[vdW-DF2] Pd₂MnSn [#225]: volume of the conventional unit cell (Z = 4) = 291.8 Å³
[DFT (PBEsol)] Zr₂CoAs₂ [#194]: volume of the conventional unit cell = 168.7 Å³, number of formula units Z = 2
[DFT (r2SCAN)] YHfGe2N5 [P-1]: unit cell volume = 231.7 Å³, number of formula units Z = 2
[PET-OMat-S (machine-learned potential)] CoFe₆ [#166]: unit cell volume (hexagonal axes, Z = 3) = 217.1 Å³
[MACE-MPA-0 (machine-learned potential)] Pb₃ZrTi₂O₉ [#123]: unit cell volume = 201.0 Å³, number of formula units Z = 1
[PBE+U] Fe2AlO4 [R3m]: volume of the unit cell (hexagonal axes, 84 atoms) = 883.7 Å³, volume per atom = 10.52 Å³
[HISS] Ag₂CdSnSeS₃ [#6] (remark: doubtful: this method may have relaxed the cell to another structure than the given one): conventional cell volume (8 atoms) = 209.6 Å³
[DFT (PBEsol)] cadmium metasilicate [#167]: cell volume V (hexagonal axes) = 277.4 Å³, number of formula units Z = 6
[DFT (PBEsol)] K₆O₂Te [#162]: cell volume = 302.4 Å³, number of atoms in the cell = 9
[MACE-MPA-0 (machine-learned potential)] RuCo₆ [#12]: unit cell volume (14 atoms) = 160.0 Å³, volume per atom = 11.43 Å³
[DFT (PBEsol)] SrEu₂Al₆Ge₆ [#162]: volume of the unit cell (Z = 1) = 327.1 Å³
[MACE-MPA-0 (machine-learned potential)] ScAgZn₂ [#216]: volume of the conventional unit cell = 274.3 Å³, number of formula units Z = 4, volume per atom = 17.14 Å³
[DFT (PBEsol)] Mg₅Co₆Al [#71]: cell volume = 316.2 Å³, number of formula units Z = 2
[MACE-MPA-0 (machine-learned potential)] beta-NbRu: cell volume V = 32.27 Å³, number of atoms in the cell = 2
[DFT (PBEsol)] Cd₇S₂Se₂Te₃ [#160]: volume of the unit cell (hexagonal axes) = 1246 Å³, number of atoms in the cell = 42, volume per atom = 29.67 Å³
[DFT (r2SCAN)] Ni₂PdGa₃ [#123]: unit cell volume = 76.62 Å³, number of atoms in the cell = 6
[DFT (r2SCAN)] HfTiSi₃Ge [#8]: unit cell volume = 374.9 Å³, number of formula units Z = 4
[MACE-MPA-0 (machine-learned potential)] PdNi3Ge2Si2 [Pm]: cell volume = 108.4 Å³, number of formula units Z = 1, volume per atom = 13.54 Å³
[HSEsol] MnCrVO₆ [#113]: volume of the unit cell (Z = 2) = 166.1 Å³
[DFT (PBE)] YCr₂Ge [#40]: unit cell volume = 806.4 Å³, number of atoms in the cell = 48
[hybrid DFT (HSE06)] Na3AlSiO4(CO3) [P21/m]: unit cell volume = 288.9 Å³, number of formula units Z = 2, volume per atom = 11.11 Å³
[DFT (r2SCAN)] LaAuRuO₄ [#26]: unit cell volume (14 atoms) = 204.1 Å³
[r²SCAN+U] calcite-type chromium orthoborate: volume of the conventional unit cell (hexagonal axes, 30 atoms) = 260.4 Å³
[DFT (PBEsol)] WNb₆ [#139]: unit cell volume (14 atoms) = 240.1 Å³
[PBE+D3(BJ)] LiDyPCl [#160]: unit cell volume (hexagonal axes, Z = 3) = 253.9 Å³, volume per atom = 21.16 Å³
[DFT (r2SCAN)] elemental antimony [#141]: conventional cell volume = 116.3 Å³, number of atoms in the cell = 4
[DFT (r2SCAN)] CuFe₅N₄ [#123]: volume of the conventional unit cell (Z = 1) = 99.00 Å³
[r²SCAN+D3(BJ)] Li₂ZrGeN₂O₂ [#25]: cell volume (8 atoms) = 78.92 Å³
[DFT (PBE)] TiRuGe [#129]: volume of the conventional unit cell (Z = 2) = 97.85 Å³
[r²SCAN+SOC] Sc₄Ag₂LiAl [#166]: volume of the unit cell (hexagonal axes) = 480.8 Å³, number of atoms in the cell = 24, volume per atom = 20.03 Å³
[DFT (PBE)] VNbC₂ [#187]: conventional cell volume (4 atoms) = 42.04 Å³
[PET-OMat-S (machine-learned potential)] MnPd₂Ni₆ [#12]: unit cell volume = 218.3 Å³, number of atoms in the cell = 18, volume per atom = 12.13 Å³